Computed values

r²SCAN+DMFT at 600 K with a fixed double counting predicts that MnHfGe (space group Pnma) (double counting: fixed, bands: r2scan, kelvin: 600) has a magnetic ions' share of the states at the poorer edge of the gap by DMFT, taken as 0 if there is no gap or a wide band sets it of 0.00 % and a mean lasting moment of the Mn atoms by DMFT of 2.07 μB.
PBEsol+DMFT at 600 K with a fixed double counting gives La8Fe4Ti4As3N12S (space group P4mm) (double counting: fixed, bands: pbesol, kelvin: 600) a magnetic ions' share of the states at the poorer edge of the gap by DMFT, taken as 0 if there is no gap or a wide band sets it of 0.00 %.
PBEsol+DMFT at 600 K with a fixed double counting gives Ga3Fe2Mn4 (space group C2/m) (double counting: fixed, bands: pbesol, kelvin: 600) a magnetic ions' share of the states at the poorer edge of the gap by DMFT, taken as 0 if there is no gap or a wide band sets it of 0.00 % and a mean lasting moment of the Mn atoms by DMFT of 2.94 μB.
PBEsol+DMFT at 600 K with U = 2 eV and J = 0.76 eV gives TiMnO3-I (u: 2.0, j: 0.76, double counting: following, bands: pbesol, kelvin: 600) a magnetic ions' share of the states at the poorer edge of the gap by DMFT, taken as 0 if there is no gap or a wide band sets it of 11 %.
PBEsol+DMFT at 600 K with a fixed double counting gives Cu3Pd4V (space group Im-3m) (double counting: fixed, bands: pbesol, kelvin: 600) a magnetic ions' share of the states at the poorer edge of the gap by DMFT, taken as 0 if there is no gap or a wide band sets it of 0.00 %.
PBEsol+DMFT at 600 K with a fixed double counting predicts that PbMo6Se8 (space group R-3) has a magnetic ions' share of the states at the poorer edge of the gap by DMFT, taken as 0 if there is no gap or a wide band sets it of 0.00 %.
PBEsol+DMFT at 600 K with a fixed double counting gives Sn7Ir3 (space group Im-3m) a magnetic ions' share of the states at the poorer edge of the gap by DMFT, taken as 0 if there is no gap or a wide band sets it of 0.00 %.
PBEsol+DMFT at 600 K gives FeMn2S3 (space group I-4m2) (double counting: following, bands: pbesol, kelvin: 600) a magnetic ions' share of the states at the poorer edge of the gap by DMFT, taken as 0 if there is no gap or a wide band sets it of 73 %.
PBEsol+DMFT at 600 K with a fixed double counting gives Fe17Mn12 (space group I-43m) a magnetic ions' share of the states at the poorer edge of the gap by DMFT, taken as 0 if there is no gap or a wide band sets it of 0.00 % and a mean lasting moment of the Mn atoms by DMFT of 0.86 μB.
r²SCAN+DMFT at 600 K with a fixed double counting predicts that D019 PtCo3 (space group P6_3/mmc) has a magnetic ions' share of the states at the poorer edge of the gap by DMFT, taken as 0 if there is no gap or a wide band sets it of 0.00 %.
PBEsol+DMFT at 600 K with a fixed double counting gives CrTiGe (space group I4/mmm) a magnetic ions' share of the states at the poorer edge of the gap by DMFT, taken as 0 if there is no gap or a wide band sets it of 0.00 %.
r²SCAN+DMFT at 600 K with a fixed double counting predicts that CoFe4B3 (space group Fmm2) has a magnetic ions' share of the states at the poorer edge of the gap by DMFT, taken as 0 if there is no gap or a wide band sets it of 0.00 %.
PBEsol+DMFT at 600 K with a fixed double counting predicts that AlFe3C (space group R-3m) (double counting: fixed, bands: pbesol, kelvin: 600) has a magnetic ions' share of the states at the poorer edge of the gap by DMFT, taken as 0 if there is no gap or a wide band sets it of 0.00 %.
PBEsol+DMFT at 600 K gives Ti4HfMnN5 (space group P4/nmm) (double counting: following, bands: pbesol, kelvin: 600) a magnetic ions' share of the states at the poorer edge of the gap by DMFT, taken as 0 if there is no gap or a wide band sets it of 0.00 %.
r²SCAN+DMFT at 600 K with a fixed double counting gives Co5Y2B4 (space group Fmmm) a magnetic ions' share of the states at the poorer edge of the gap by DMFT, taken as 0 if there is no gap or a wide band sets it of 0.00 % and a mean lasting moment of the Co atoms by DMFT of 0.10 μB.
PBEsol+DMFT at 600 K with a fixed double counting predicts that TlFe4Sb12 skutterudite (double counting: fixed, kelvin: 600) has a magnetic ions' share of the states at the poorer edge of the gap by DMFT, taken as 0 if there is no gap or a wide band sets it of 0.00 %.
r²SCAN+DMFT at 600 K gives TaZrN (space group P4/nmm) a magnetic ions' share of the states at the poorer edge of the gap by DMFT, taken as 0 if there is no gap or a wide band sets it of 0.00 %.
r²SCAN+DMFT at 600 K with J = 0.95 eV and a fixed double counting predicts that AlMn2C (space group P6_3/mmc) (j: 0.95, double counting: fixed, bands: r2scan, kelvin: 600) has a magnetic ions' share of the states at the poorer edge of the gap by DMFT, taken as 0 if there is no gap or a wide band sets it of 0.00 %.
PBEsol+DMFT at 600 K with a fixed double counting gives Mn2Ti4Ge5 (space group Ibam) (double counting: fixed, bands: pbesol, kelvin: 600) a magnetic ions' share of the states at the poorer edge of the gap by DMFT, taken as 0 if there is no gap or a wide band sets it of 0.00 %.
PBEsol+DMFT at 600 K with a fixed double counting gives ZnIr4Sc3 (space group P4/mmm) a magnetic ions' share of the states at the poorer edge of the gap by DMFT, taken as 0 if there is no gap or a wide band sets it of 0.00 %.
PBEsol+DMFT at 600 K with a fixed double counting predicts that IrNi2Li (space group Cmmm) has a magnetic ions' share of the states at the poorer edge of the gap by DMFT, taken as 0 if there is no gap or a wide band sets it of 0.00 %.
r²SCAN+DMFT at 600 K with a fixed double counting predicts that CaCu5-type Fe5Y (space group P6/mmm) (double counting: fixed, kelvin: 600) has a magnetic ions' share of the states at the poorer edge of the gap by DMFT, taken as 0 if there is no gap or a wide band sets it of 0.00 %.
PBEsol+DMFT at 600 K with a fixed double counting gives Mn2ZnC (space group P4/nmm) a magnetic ions' share of the states at the poorer edge of the gap by DMFT, taken as 0 if there is no gap or a wide band sets it of 0.00 %.
PBEsol+DMFT at 600 K with a fixed double counting gives AlRu4Co3 (space group Im-3m) (double counting: fixed, bands: pbesol, kelvin: 600) a magnetic ions' share of the states at the poorer edge of the gap by DMFT, taken as 0 if there is no gap or a wide band sets it of 0.00 %.